Computed values

r2SCAN gives ordered Hf₄.₅Ti₀.₅In in P4/mmm an ωp of 2.33 eV, an rms Fermi velocity ⟨v_F²⟩^(1/2) of 2.30 ×10⁵ m/s, a figure of merit ρ0λ of 22.3 ×10⁻¹⁶ Ω m², a lowest plasma frequency ωp of 2.05 eV, a largest principal plasma frequency of 2.46 eV and a resistivity scaling figure of merit ρλ for the best axis of 19.9 ×10⁻¹⁶ Ω m².
r2SCAN predicts that Eu1 Zn11 in I4₁/amd has a ρλ figure of merit along the worst transport axis of 30.1 ×10⁻¹⁶ Ω m².